DFT results

crystal; symmetry; theory; remark; result; measured
θ-Fe4Al13; C2/m; DFT-LDA; -; "longitudinal elastic wave velocity 7.79 km s⁻¹; shear wave velocity 4.53 km s⁻¹; Debye temp. 624 K"; -
amorphous B₂O₃-MgO (36.1 mol% B₂O₃, balance MgO); -; r2SCAN+rVV10; a learned potential made the glass; "longitudinal acoustic velocity 6.71 km s⁻¹; shear wave velocity 3.60 km s⁻¹"; -
tetragonal TlInTe2; I4/mcm; BEEF-vdW; -; "longitudinal elastic wave velocity 2.24 km s⁻¹; shear wave velocity 1.27 km s⁻¹; Debye temp. 126 K"; Debye temperature 148 K (TlSe type)
chalcopyrite SnZnAs₂; No. 122; r2SCAN+D3; -; "longitudinal elastic wave velocity 4.51 km s⁻¹; shear wave velocity 2.55 km s⁻¹; Debye temp. 286 K"; transverse speed of sound 2.49 km/s, Debye temperature 271 K (chalcopyrite, calorimetric, 0 K value, low-temperature specific heat)
Nb₂CAs MAX phase; -; rVV10; -; "longitudinal elastic wave velocity 6.71 km s⁻¹; shear wave velocity 3.85 km s⁻¹; Debye temp. 515 K"; Debye temperature 520 K (211 MAX phase, calorimetric)
rock-salt VN; Fm-3m; revTPSS; -; "longitudinal elastic wave velocity 8.94 km s⁻¹; shear wave velocity 4.96 km s⁻¹; Debye temp. 794 K"; Debye temperature 527 K (NaCl type, 298 K, diffraction, X-ray Debye-Waller factors)
bcc Ta; -; RPBE; -; "longitudinal elastic wave velocity 4.11 km s⁻¹; shear wave velocity 1.98 km s⁻¹; Debye temp. 249 K"; longitudinal speed of sound 4240 m/s, or 4.24 km/s (293 K), transverse speed of sound 2.031 km/s (298 K, quasi-isotropic), Debye temperature 230 K (calorimetric, low temperature)
amorphous Si₀.₆₂B₀.₂₇Ba₀.₁₁OxNy (N/(N+O) = 0.19); -; r2SCAN+rVV10; a learned potential made the glass; "longitudinal acoustic velocity 5.48 km s⁻¹; shear wave velocity 3.10 km s⁻¹"; -